Simulation summary

GGA-PBE predicts that WMoC (No. 160) has a ΔH<sub>f</sub> of -0.1 eV atom⁻¹.